formula  symmetry  functional  result
Sr2NiPt4Sb3  P-4m2, No. 115  r2SCAN  D(EF) with spin-orbit interaction 0.53 per eV per atom
Mg4InBi  P4/mmm, No. 123  r2SCAN  D(EF) with spin-orbit interaction 0.08 per eV per atom
TaW2Si6  C222, No. 21  r2SCAN  D(EF) with spin-orbit interaction 0.21 per eV per atom; cohesive energy including spin-orbit coupling 5.91 eV per atom
Ba2PtRhN2  Pmmm, No. 47  r2SCAN  D(EF) with spin-orbit interaction 0.31 per eV per atom
Ba3BiFe2O9  P-3m1, No. 164  r²SCAN+U  D(EF) with spin-orbit interaction 0.07 per eV per atom
Y5BiTe5  C2/m  r²SCAN+rVV10  D(EF) with spin-orbit interaction 0.33 per eV per atom
Ag14AuIn  Amm2  r2SCAN  D(EF) with spin-orbit interaction 0.26 per eV per atom
AuZnAl  F-43m, No. 216  r2SCAN  D(EF) with spin-orbit interaction 0.33 per eV per atom